{"formula": "rhombohedral Cd2GeI6", "sg": "R-3m", "xc": "r²SCAN+rVV10", "volume of the conventional unit cell (hexagonal axes) [Å³]": 967.4, "number of formula units Z": 3}